Calculated properties

When Rb2Ir3O8 (R-3m, rhombohedral) is calculated with DFT-r2SCAN, the mass per unit volume is 6.92 g cm⁻³, the ΔE vs. competing phases is 69 meV atom⁻¹, the cohesive energy (E_coh) is 4.56 eV atom⁻¹ and the total density of states (TDOS) at E_F is 0.29 per eV per atom. When Cs12HfSiTe2F16 (P-3m1) is calculated with r2SCAN+rVV10, the mass per unit volume is 4.82 g cm⁻³, the ΔE vs. competing phases is 19 meV atom⁻¹ and the cohesive energy (E_coh) is 4.25 eV atom⁻¹. We ran DFT-r2SCAN on PtAg2Ga8 (C2/m) and found that its mass per unit volume is 8.18 g cm⁻³. When Ti4B2N (P21, monoclinic) is calculated with DFT-r2SCAN, the mass per unit volume is 4.76 g cm⁻³, the ΔE vs. competing phases is 29 meV atom⁻¹, the cohesive energy (E_coh) is 6.24 eV atom⁻¹ and the total density of states (TDOS) at E_F is 0.52 per eV per atom. We ran r2SCAN+rVV10 on amorphous Sb34Ge29Te37 (remark: a learned potential made the glass) and found that its dens. is 5.77 g cm⁻³. When Hf2ZrNi2 (C2/m, monoclinic) is calculated with DFT-r2SCAN, the mass per unit volume is 10.65 g cm⁻³, the ΔE vs. competing phases is 42 meV atom⁻¹, the cohesive energy (E_coh) is 5.90 eV atom⁻¹ and the total density of states (TDOS) at E_F is 0.81 per eV per atom. When K2TeOF4 (Cmcm, orthorhombic) is calculated with r2SCAN+rVV10, the mass per unit volume is 3.68 g cm⁻³, the ΔE vs. competing phases is 10 meV atom⁻¹ and the cohesive energy (E_coh) is 3.83 eV atom⁻¹. We ran DFT-PBEsol on Mg(NO3)2 (Pa-3) and found that its mass per unit volume is 2.27 g cm⁻³ and its ΔE vs. competing phases is -151 meV atom⁻¹. As measured, it has a density of 2.3 g/cm³ (cubic, approximate). We ran r2SCAN+rVV10 on Ba3Ti3O6(BO3)2 (P-62m, hexagonal) and found that its mass per unit volume is 5.04 g cm⁻³, its ΔE vs. competing phases is 22 meV atom⁻¹ and its cohesive energy (E_coh) is 6.69 eV atom⁻¹. When Mn5Al2Si3 (P4/mmm, tetragonal) is calculated with DFT-r2SCAN, the mass per unit volume is 4.90 g cm⁻³, the ΔE vs. competing phases is 247 meV atom⁻¹, the cohesive energy (E_coh) is 3.83 eV atom⁻¹ and the total density of states (TDOS) at E_F is 0.50 per eV per atom. When amorphous Si88Sr7Ge5 oxide is calculated with r2SCAN+rVV10 (remark: a learned potential made the glass), the mass density ρ_m is 2.442 g cm⁻³, the Young's modulus E is 63.340 GPa, the average number of nearest neighbors per cation is 4.135, the average distance between bonded atoms is 1.721 Å and the energy of formation ΔE_f is -2.918 eV atom⁻¹. When Ba2CdS2F2 (P42/nmc) is calculated with DFT-r2SCAN, the mass per unit volume is 4.98 g cm⁻³, the ΔE vs. competing phases is 17 meV atom⁻¹ and the cohesive energy (E_coh) is 4.54 eV atom⁻¹.